DFT results

Task: estimate the r²SCAN result for BaSeS (No. 198).
Answer: unit cell volume (Z = 4) 424.1 Å³

Task: estimate the PBE result for HfTa2Mo3C6 (Pm).
Answer: cell volume (12 atoms) 132.2 Å³ and volume per atom 11.01 Å³